When RhNiCu2 [Fm-3m] is calculated with mBEEF, the density of states within about 0.2 eV of the Fermi energy is 0.907 states/eV per atom, the average vF is 2.356 10⁵ m/s, the spin polarisation of the electronic states near the Fermi level is -59.47 % and the highest spin moment of any atom is 0.945 μB.
We ran PBEsol on La4YGa5 [P4/mmm] and found that its elastic stiffness constant C33 is 82.24 GPa, its elastic stiffness constant C44 is 43.63 GPa, its Poisson's ratio (Hill) is 0.284, its polycrystalline longitudinal sound velocity is 3.925 km/s, its isotropic aggregate VS is 2.155 km/s and its Debye temperature from elastic constants is 245.2 K.
When MgPTe3 [R-3] is calculated with HSE06, the theoretical smallest direct band-gap energy Eg,dir is 1.79 eV, the theoretical band gap in the presence of spin-orbit coupling is 1.69 eV and the theoretical smallest direct gap including spin–orbit coupling (SOC) is 1.75 eV.
When orthorhombic lanthanum orthotantalate is calculated with r2SCAN (remark: signs depend on the cell's orientation), the electronic contribution to the electro-optic coefficient r51 is -0.42 pm/V, the electronic contribution to the electro-optic coefficient r33 is -1.00 pm/V, the electronic contribution to the electro-optic coefficient r13 is -0.40 pm/V, the electronic contribution to the electro-optic coefficient r23 is -0.10 pm/V and the electronic contribution to the electro-optic coefficient r42 is -0.09 pm/V.
When K2MnS2 [Ibam] is calculated with r²SCAN+rVV10, the mean atoms-in-molecules (AIM) charge on K is 0.80 e, the mean atoms-in-molecules (AIM) charge on Mn is 1.11 e and the mean atoms-in-molecules (AIM) charge on S is -1.35 e.
When Rh9Ir2Pt [P4/mmm] is calculated with r2SCAN, the plasma energy ħω_p is 7.71 eV, the Fermi velocity vF (rms) is 5.17 ×10⁵ m/s, the λ × ρ0 is 4.57 ×10⁻¹⁶ Ω m², the lowest free-carrier plasma energy is 6.98 eV, the plasma frequency along the direction where it is highest is 8.05 eV and the ρλ along the most favorable axis is 4.23 ×10⁻¹⁶ Ω m².
We ran r²SCAN+rVV10 shifted to the HSE06 gap on Dy2SiAt2 [R-3m] (remark: 4f levels left out) and found that its theoretical blueshift of the absorption onset from the bandgap is 0.47 eV, its E_onset (direct absorption, α = 10/μm) is 0.88 eV and its ideal solar cell efficiency η (thickness L = 0.5 μm, direct absorption) is 5.8 %.
We ran r2SCAN on Ge_Si at the TiN(111)/Si(111) interface (0.65×10¹⁴ per cm²) (remark: an idealized interface; this method failed its lab check) and found that its ΔE_seg (bulk Si → interface) is -0.03 eV and its n-type SBH modulation by the interfacial dopant, relative to the undoped contact is 0.00 eV.
When IrRh2Ni2Al5(11-20) surface [R3m] (6.2 Å film) is calculated with HSE06 (remark: doubtful), the density of states within about 0.2 eV of the Fermi energy is 0.365 states/eV per atom.
We ran r2SCAN on Ti5ZnIn2 [I4/mmm] and found that its magnetic moment per atom is 0.00 Bohr magnetons per atom.
We ran r²SCAN with HSE06 band edges on the point defect Pt_Al in 2H-aluminium nitride (in the growth that favours it most) and found that its formation energy in the -3 charge state with the Fermi level at the valence band maximum is 17.06 eV.
We ran r²SCAN+rVV10 on Cs3Bi3NpSe8 [R-3m] and found that its ΔE_hull is 0.0 meV atom⁻¹, its E_coh per atom is 3.51 eV atom⁻¹, its density ρ is 5.96 g/cc and its formation energy with SOC is -1.009 eV atom⁻¹.
We ran r2SCAN on CuS2 on AlN(0001) and found that its areal energy density of the interface is 1.19 J/m2.
We ran MACE-MPA-0 (machine-learned potential) on Cu2ZnSiO4 [C2/m] and found that its incompressibility is 131 GPa.
We ran r²SCAN with HSE06 band edges on the point defect N_O in Mg2HfO4 [C2/m] (site 4i at 0.45 0 0.21) and found that its ZPL energy for electron capture by the 0 charge state is 3.13 eV, its Franck–Condon shift for electron capture at charge 0 is 1.57 eV, its average phonon energy for electron capture in charge state 0 is 53 meV, its lower-bound Huang-Rhys factor for capture of an electron by the defect with charge 0 is 29.8, its classical CC-diagram barrier to nonradiative electron trapping by a defect of charge 0 is 0.39 eV and its photoluminescence peak energy for radiative recombination of a conduction-band electron with the defect in charge state 0 is 1.56 eV.
We ran LDA on LiBa4B3N6 [Im-3m] (remark: without LO-TO splitting) and found that its highest Γ-point phonon frequency is 1657 cm⁻¹.
When Ag2ZnIn2S5 [Cm] (at 300 K) is calculated with r2SCAN, the upper cut-off frequency enclosing 50% of the integrated spectral thermal conductivity κ(ω) is 31 cm⁻¹ and the upper cut-off frequency enclosing 90% of the integrated spectral thermal conductivity κ(ω) is 107 cm⁻¹.
We ran r²SCAN+U on LaNpCl6 [P-6] and found that its ΔE_hull is 1 meV atom⁻¹ and its density ρ is 4.61 g/cc.
When TbFe6Ge6 [Immm] is calculated with r2SCAN, the density ρ is 8.32 g/cc, the E_hull (compound itself excluded from the hull) is 3 meV atom⁻¹ and the density of states at the Fermi level is 0.38 per eV per atom.
We ran r2SCAN on Ti3TaOs5Ge [P21/m] and found that its mean atomic volume is 14.7 A^3/atom.
When BaCuN [P-1] is calculated with r2SCAN, the lattice parameter along the a axis is 5.572 Å, the b-axis length is 7.714 Å and the cell length c is 9.504 Å.
We ran r2SCAN on cubic silicon diarsenide(201) surface (outermost layer As, subsurface As and 2 Si) and found that its outward relaxation of surface As atoms relative to the slab center is -0.05 Å.
We ran r2SCAN on CaAlF6 [Fm-3m] and found that its elastic modulus c11 is 146 GPa, its elastic modulus c12 is 20.3 GPa and its elastic modulus c44 is 5.7 GPa.
We ran r2SCAN on Bi substituting for Sn in Cd2Sn2P3Sb [C2] (1 in 8) and found that its theoretical highest occupied to lowest unoccupied eigenvalue gap is 0.000 eV.
When the 193Ir Mössbauer spectrum of CaLaMg4Ir2 [Amm2] is calculated with r2SCAN, the mean IS (vs. metallic Ir) is 1.73 mm/s.
When stannic fluoride (SnF4) [I4/mmm] is calculated with r²SCAN+rVV10, the root mean square atomic displacement (Sn, ∥ c, 298 K) is 0.093 Å, the rms thermal displacement of Sn atoms normal to the c axis at 298 K is 0.068 Å, the root mean square atomic displacement (F, ∥ c, 298 K) is 0.118 Å and the rms thermal displacement of F atoms normal to the c axis at 298 K is 0.116 Å.
We ran r²SCAN+rVV10 on NdTe2 [P4/nmm] and found that its DOS at EF is 0.18 per eV per atom.
When Ba3Ta2O7 [I4/mmm] is calculated with r2SCAN, the unscreened intraband plasma energy is 3.41 eV, the lowest principal unscreened plasma frequency is 1.36 eV, the lowest plasmon energy ħω_pl is 2.01 eV, the transparency bandwidth above the plasmon resonance is 0.38 eV, the quasi-static Q_LSPR (−ε1/ε2) at 633 nm is 1.5 and the solar-weighted absorptance of an optically thick sample is 48 %.
We ran r²SCAN with HSE06 band edges on the point defect Li_Zn in Sr2ZnN2 [I4/mmm] (in the growth that favours it most) and found that its formation energy in the 0 charge state with the Fermi level at the valence band maximum is 1.77 eV and its formation energy in the -1 charge state with the Fermi level at the valence band maximum is 1.83 eV.
When Rb2NiO2 [I4/mmm] is calculated with r²SCAN+U, the me* in the ab plane is 8.8 m₀.
When La4Ti3O12 [R-3] (+2.4% biaxial strain in the (11-20) plane) is calculated with PBEsol, the lowest zone-center optical phonon frequency (negative if imaginary) is 56.43 cm⁻¹, the ε∞ (isotropic average) is 6.052 and the mean long-wavelength refractive index is 2.460.
We ran MS-PBEl on WPt2S4Se2 [P3m1] (remark: doubtful: it includes the strain energy of another functional's geometry) and found that its E_form is -0.25 eV atom⁻¹.